## SbAsSe₃ [Pnma]
r2SCAN+rVV10 results
cell volume (Z = 4): 516.4 Å³